[r2SCAN+rVV10] NaAsTe2 (C2): magnetic moment = 0.00 μB/formula unit
[HSE12s] hexagonal WCo3 (P-6m2) (remark: other calculations of this phase find no net moment): magnetic moment = 6.30 μB/formula unit
[r2SCAN+rVV10] monoclinic PbGa3Te4 (C2/m): magnetic moment = 0.00 μB/formula unit
[AM05] monoclinic InCrGaF6 (C2): magnetic moment = 4.00 μB/formula unit